Computed values

Q: What does PBEsol+DMFT give for BaPd2Ga intermetallic (space group R-3m) (-1% biaxial strain in the (0001) plane)?
A: The largest long-lived d-shell local moment in the paramagnetic state is 0.015 μ_B, the maximum short-time (τ = 0) d-shell moment is 0.603 μ_B and the mass enhancement factor is 1.006.

Q: What does DFT-r2SCAN give for Mg3Ni4Al intermetallic (space group P4/mmm)?
A: The Fermi-level density of states is 0.39 per eV per atom.

Task: estimate the r2SCAN+rVV10 result for Y4CuTe2Se (space group P2/m).
Answer: shear modulus of elasticity 34.3 GPa, elastic modulus (E) 88.1 GPa, negative ratio of transverse to axial strain 0.28, mass density 5.94 g/cm^3, bulk modulus 67.3 GPa and AU 1.3

Task: estimate the DFT-r2SCAN result for U4Os7Be6 intermetallic (space group Im-3m).
Answer: computed energy band gap 0.00 eV

Q: What does DFT-r2SCAN give for Sc4Ni2RuGa intermetallic (space group R-3m)?
A: The elastic stiffness C11 is 184 GPa, the elastic stiffness C12 is 84.5 GPa, the elastic stiffness C13 is 70.2 GPa, the elastic stiffness C33 is 192 GPa, the elastic stiffness C44 is 53.5 GPa and the elastic stiffness C14 is -9.7 GPa.

Q: What does r2SCAN+rVV10 give for K2LaSmSe4 (space group P2/m) (remark: 4f levels left out)?
A: The energy above the hull (EAH) is 4 meV per atom and the mass density is 4.62 g/cm^3.

Q: What does DFT-HSE06 give for Zn2GeO4 (space group P4_122)?
A: The computed minimum direct band gap is 3.76 eV.
In the lab, Zn2GeO4 (R-3) shows a band gap of 4.68 eV.

Q: What does DFT-HSE06 give for the (11-20) surface of LaNbSi3 (space group P63/mmc) (12.4 Å film)?
A: The vacuum work function is 4.33 eV.

Q: What does DFT-PBEsol give for copper aluminum tin sulfide (CuAlSnS4) (space group I-4)?
A: The E_f is -0.63 eV atom⁻¹.

Task: estimate the r2SCAN+rVV10 result for AgSeF5 (space group Pnma).
Answer: dNN(Se–F) 1.75 Å and dNN(Ag–F) 2.50 Å

Q: What does DFT-r2SCAN give for SrBi(CO3)2 (space group C2/c)?
A: The Sr-4d N(EF) per eV per Sr atom is 0.001, the Bi-6s N(EF) per eV per Bi atom is 0.010, the Bi-6p N(EF) per eV per Bi atom is 0.18, the C-2p N(EF) per eV per C atom is 0.002 and the O-2p N(EF) per eV per O atom is 0.004.

Task: estimate the r2SCAN+rVV10 result for the (110) surface of La2Bi (space group I4/mmm) (ending in half a plane of La over LaBi).
Answer: azimuthally averaged tensile surface stress 0.7 N/m

Task: estimate the r2SCAN+rVV10 result for Ra3In2Bi4 intermetallic (space group C2/m).
Answer: resistivity–mean free path product along the worst axis 316 ×10⁻¹⁶ Ω m²

Task: estimate the r2SCAN+rVV10 result for MgSO4·5H2O (space group P-1).
Answer: electron effective mass at 17° from the b axis 0.50 m0, electron effective mass at 9° from the normal to the bc plane 0.51 m0 and electron mass 14° off the ab-plane normal 0.54 m0

Task: estimate the r2SCAN+U result for lanthanum tungsten oxide (La3WO7) (space group P2_1/m).
Answer: electron DOS effective mass 3.2 m0, effective density of states in the conduction band at 300 K 1.4e+20 cm⁻³, energy separation to the next conduction band of the same spin 0.24 eV, hole effective mass mp* 3.7 m0, m*_DOS,h 6.2 m0 and valence band effective density of states Nv at 300 K 3.9e+20 cm⁻³

Task: estimate the DFT-r2SCAN result for PtSnSe4 (space group C2/m).
Answer: r2SCAN-calculated gap in the absence of spin-orbit effects 0.77 eV

Task: estimate the r2SCAN+rVV10 with HSE06 band edges result for Eu on Sc's site in Sc2GeSe4 (space group Fd-3m) (in the growth that favours it most).
Answer: formation energy (charge 0, Fermi level at VBM) 0.52 eV and formation energy (charge -1, Fermi level at VBM) 0.71 eV

Q: What does r2SCAN+U give for MgCr2O2(PO4)2 (space group P-1)?
A: The elastic stiffness C24 is -5.8 GPa, the elastic stiffness C25 is 14.9 GPa, the elastic stiffness C26 is -18.6 GPa, the elastic stiffness C34 is -21.7 GPa, the elastic stiffness C35 is -19.5 GPa and the elastic stiffness C36 is 1.3 GPa.

Q: What does DFT-r2SCAN give for Mg2Hf2ZrH10 (space group R-3m)?
A: The net magnetic moment μ is 0.00 μB per atom.

Q: What does DFT-r2SCAN give for the point defect N_C (next to 1 Si and 3 Ti) in WTiSi3C5 (space group P3m1) (1 in 20) (remark: doubtful: the cells may differ in a second way, such as a distortion that only some of them made, so their differences needn't come from the stated change)?
A: The substitutional energy is -2.57 eV.

Q: What does DFT-r2SCAN give for LaRh5P2 (space group Immm)?
A: The main component Vzz of the EFG tensor at La is 3.83 ×10²¹ V/m², the asymmetry parameter η of the La EFG tensor is 0.62, the abs(CQ) for La is 19.1 MHz, the frequency of the uppermost La NQR line is 3.92 MHz, the main component Vzz of the EFG tensor at P is 5.04 ×10²¹ V/m² and the asymmetry parameter η of the P EFG tensor is 0.18.

Task: estimate the r2SCAN+rVV10 result for CdMoTeO6 (space group P-42_1m).
Answer: Cd c-axis RMS displacement at 298 K 0.112 Å, Cd RMS displacement ⊥ c at 298 K 0.088 Å, Mo c-axis RMS displacement at 298 K 0.093 Å, Mo RMS displacement ⊥ c at 298 K 0.088 Å, Te c-axis RMS displacement at 298 K 0.085 Å and Te RMS displacement ⊥ c at 298 K 0.084 Å

Q: What does DFT-r2SCAN give for AlGa3O4 (space group C2)?
A: The average bond length from Ga to its 4 closest atoms is 2.030 Å and the average bond length from Al to its 4 closest atoms is 1.886 Å.

Task: estimate the r2SCAN with spin–orbit coupling result for n-type carriers in CaTeO4 (space group Pbcn).
Answer: peak thermoelectric power factor per relaxation time at 300 K 3.0 ×10¹⁰ W/(m K² s), peak thermoelectric power factor per relaxation time at 600 K 8.3 ×10¹⁰ W/(m K² s) and peak thermoelectric power factor per relaxation time at 900 K 14 ×10¹⁰ W/(m K² s)

Task: estimate the DFT-r2SCAN result for CoGa3 intermetallic (space group P4_2/mnm).
Answer: elastic stiffness C11 225 GPa, elastic stiffness C12 66.0 GPa, elastic stiffness C13 74.1 GPa, elastic stiffness C33 155 GPa, elastic stiffness C44 77.2 GPa and elastic stiffness C66 74.5 GPa

Q: What does DFT-HSE06 give for 3R-CuScO2 (remark: doubtful)?
A: The hole effective mass (harmonic mean over directions) is 3.449 m0.

Task: estimate the DFT-r2SCAN result for scandium nickel boride (Sc2Ni6B) (space group Fm-3m).
Answer: nickel site moment 0.15 μ_B

Task: estimate the DFT-HSE06 result for MgNiGe2O6 (space group R3).
Answer: maximum local magnetic moment 1.71 μ_B, Js 0.00 T and energetic preference for ferromagnetism over the lowest-lying alternative ordering -2 meV per magnetic atom

Task: estimate the r2SCAN+rVV10 result for barium magnesium aluminum arsenide (Ba2MgAl2As4) (space group C2/m).
Answer: effective mass of holes at 3° to the c-axis 0.22 m0, effective mass of holes at 3° to the bc-plane normal 3.5 m0 and hole effective mass along the b axis 4.7 m0

Task: estimate the r2SCAN+rVV10 result for the (11-20) surface plane of BaSiF6 (space group R-3m).
Answer: surface energy 0.45 J m-2

Q: What does DFT-r2SCAN give for bismuth cobalt sulfide (BiCoS2) (space group R-3m)?
A: The real dielectric function ε1(633 nm) is 2.2 and the imaginary permittivity ε″ at 633 nm is 17.

Task: estimate the DFT-r2SCAN result for zirconium sulfide (Zr2S3) (space group P-31c).
Answer: Zr-4d N(EF) per eV per Zr atom 0.83 and S-3p N(EF) per eV per S atom 0.086